With optB88-vdW, we obtain for TaW₂MoSe₈ [Cm] an average DOS within approximately ±0.4 eV of the Fermi level of 0.280 states/eV per atom.
Calculations on beta-NbPt₃ (-3.6% biaxial strain in the (010) plane) with AM05 yield an average DOS within approximately ±0.4 eV of the Fermi level of 0.534 states/eV per atom.
Calculations on MnFeCo [Cmmm] (1 + 1 superlattice) with DFT-LDA yield an average DOS within approximately ±0.4 eV of the Fermi level of 1.396 states/eV per atom, a spin polarization near the Fermi level of 9.42 % and a highest spin moment of any atom of 2.393 μB.
With DFT (PBEsol), we obtain for ordered Zr₂AuZn₀.₇₅Hg₀.₂₅ [Immm] an average DOS within approximately ±0.4 eV of the Fermi level of 0.914 states/eV per atom.